DFT results

compound & symmetry & theory & result \\
\hline
Cs2LiNp2S6 & C2/m, monoclinic & r²SCAN+rVV10 shifted to the HSE06 gap & calculated absorption onset energy minus bandgap 0.00 eV; absorption coefficient at 589 nm from direct transitions 6.5 per μm; ideal solar cell efficiency η (thickness L = 0.5 μm, direct absorption) 28.8 % \\
Sc2Te3 (scandium sesquitelluride) & Fddd, orthorhombic & r²SCAN+rVV10 shifted to the HSE06 gap & calculated absorption onset energy minus bandgap 0.90 eV; direct absorption onset at α = 10 μm⁻¹ 1.86 eV; absorption coefficient at 589 nm from direct transitions 24 per μm; ideal solar cell efficiency η (thickness L = 0.5 μm, direct absorption) 8.5 % \\
InNaSeTe & Cc, monoclinic & r²SCAN+rVV10 shifted to the HSE06 gap & calculated absorption onset energy minus bandgap 0.14 eV; direct absorption onset at α = 10 μm⁻¹ 3.05 eV; absorption coefficient at 589 nm from direct transitions 0.00 per μm; ideal solar cell efficiency η (thickness L = 0.5 μm, direct absorption) 15.8 % \\
AsP2Sb & Cm, monoclinic & r²SCAN+rVV10 shifted to the HSE06 gap & calculated absorption onset energy minus bandgap 0.08 eV; direct absorption onset at α = 10 μm⁻¹ 1.27 eV; absorption coefficient at 589 nm from direct transitions 26 per μm; ideal solar cell efficiency η (thickness L = 0.5 μm, direct absorption) 10.3 % \\